[PBEsol] beryllium (P63/mmc), +2.4% strain applied along the [0001] axis: mean transverse normal strain = -0.017 %
[PBE] La3FeAl2O9 (P4/mmm), -1.5% strain applied along the [001] axis: mean transverse normal strain = 0.412 %
[PBE] FePt2Ni9 (P4/mmm), +2% strain applied along the [001] axis: mean transverse normal strain = -0.721 %
[PBEsol] wurtzite aluminum nitride (P63mc), +3% strain applied along the [11-20] axis: mean transverse normal strain = -0.804 %